Simulation summary

compound & space group & theory & result \\
\hline
Zr6CoBi2 & P-62m & r²SCAN & transport spin polarization (negative if minority spins dominate) 0.0 %; smallest principal plasma frequency 1.75 eV; ħω_p (largest principal component) 4.75 eV; electron mean free path–resistivity product λρ_0 18.4 10⁻¹⁶ Ω m²; minimum ρλ over the transport axes 7.9 10⁻¹⁶ Ω m²; resistivity times electron mean free path along the axis where the product is largest 55.0 10⁻¹⁶ Ω m² \\
Li₅Al₆H₄ & #166 & r²SCAN+rVV10 & transport spin polarization (negative if minority spins dominate) 0.0 %; rms Fermi velocity 9.43 10⁵ m/s; smallest principal plasma frequency 0.53 eV; electron mean free path–resistivity product λρ_0 15.5 10⁻¹⁶ Ω m²; minimum ρλ over the transport axes 10.4 10⁻¹⁶ Ω m²; resistivity times electron mean free path along the axis where the product is largest 892.1 10⁻¹⁶ Ω m² \\
MgRhH & #123 & r²SCAN+rVV10 & transport spin polarization (negative if minority spins dominate) 0.0 %; rms Fermi velocity 7.83 10⁵ m/s; smallest principal plasma frequency 5.06 eV; electron mean free path–resistivity product λρ_0 11.3 10⁻¹⁶ Ω m²; minimum ρλ over the transport axes 7.8 10⁻¹⁶ Ω m²; resistivity times electron mean free path along the axis where the product is largest 14.5 10⁻¹⁶ Ω m² \\
TcRu₃Ge₄ & #4 & r²SCAN & transport spin polarization (negative if minority spins dominate) 0.0 %; smallest principal plasma frequency 1.23 eV; ħω_p (largest principal component) 2.12 eV; electron mean free path–resistivity product λρ_0 32.8 10⁻¹⁶ Ω m²; minimum ρλ over the transport axes 24.2 10⁻¹⁶ Ω m²; resistivity times electron mean free path along the axis where the product is largest 61.9 10⁻¹⁶ Ω m² \\
NaScI₃ & #188 & r²SCAN+rVV10 & transport spin polarization (negative if minority spins dominate) 0.0 %; rms Fermi velocity 3.04 10⁵ m/s; smallest principal plasma frequency 0.78 eV; electron mean free path–resistivity product λρ_0 55.3 10⁻¹⁶ Ω m²; minimum ρλ over the transport axes 26.1 10⁻¹⁶ Ω m²; resistivity times electron mean free path along the axis where the product is largest 125.5 10⁻¹⁶ Ω m² \\
Li₂ZnAl & #216 & r²SCAN & transport spin polarization (negative if minority spins dominate) 0.0 % \\
HoMo₆S₈ & #148 & r²SCAN+rVV10 & transport spin polarization (negative if minority spins dominate) 0.0 %; rms Fermi velocity 2.17 10⁵ m/s; smallest principal plasma frequency 1.08 eV; electron mean free path–resistivity product λρ_0 45.9 10⁻¹⁶ Ω m²; minimum ρλ over the transport axes 22.5 10⁻¹⁶ Ω m²; resistivity times electron mean free path along the axis where the product is largest 95.7 10⁻¹⁶ Ω m² \\